DFT results

Compound	Space group	Theory	Remark	B/G	Longitudinal acoustic velocity [km/s]	Shear sound velocity [km/s]	Mean sound velocity v_m [km/s]	Characteristic Debye temperature Θ [K]	Amorphous limit of the lattice thermal conductivity [W/m-K]	experiment
MgCu4Sn-type NdMgNi4	-	r2SCAN	metallic, and in good metals electrons carry most of the heat	2.29	5.08	2.67	2.98	364	0.98	-
cubic zirconia	-	r2SCAN	-	2.22	8.14	4.32	4.83	647	1.9	ZrO2 (phase not stated): longitudinal speed of sound = 7020 m/s (ceramic, sample density 5.70 g/cm3), transverse speed of sound = 3660 m/s, or 3.66 km/s (ceramic, sample density 5.70 g/cm3)
(C6H8N2)(C6I2F4)	P-1	r2SCAN+rVV10	-	2.32	3.03	1.59	1.77	230	0.65	-
Na4CrO4	P-1	r2SCAN+U	-	2.06	5.88	3.20	3.57	446	1.2	-
CoSc7Br12	R-3	r2SCAN+rVV10	-	1.45	3.65	2.19	2.42	243	0.51	-
Ho2Cu2In	P4/mbm	r2SCAN	metallic, and in good metals electrons carry most of the heat	2.29	3.72	1.95	2.18	238	0.57	-
RbCaAs	P4/nmm	r2SCAN+rVV10	-	2.02	3.54	1.93	2.16	197	0.39	-
Sc2Pt4GaGe	Amm2	r2SCAN	metallic, and in good metals electrons carry most of the heat	2.69	4.44	2.21	2.48	290	0.76	-
La6Sn2C	Fm-3m	r2SCAN	metallic, and in good metals electrons carry most of the heat	1.99	3.27	1.79	2.00	192	0.39	-
titanium monoselenide	P-6m2	r2SCAN	metallic, and in good metals electrons carry most of the heat	1.44	6.21	3.73	4.13	477	1.1	-
Mg3PdZn2	Cmmm	r2SCAN	metallic, and in good metals electrons carry most of the heat	1.99	4.81	2.64	2.94	343	0.86	-
SrTiSb2	R-3m	r2SCAN+rVV10	metallic, and in good metals electrons carry most of the heat	1.89	4.19	2.33	2.60	255	0.53	-